DFT results

monoclinic MgZn2Se3 (#9) / HSE06 with independent particles / electronic permittivity by independent particles on HSE06's bands 5.21 / absorption coefficient at 248 nm on HSE06's bands 44.20 per μm
stannite Cu2CdSiTe4 (I-42m) / HSE06 with independent particles / electronic permittivity by independent particles on HSE06's bands 8.65 / absorption coefficient at 248 nm on HSE06's bands 100.16 per μm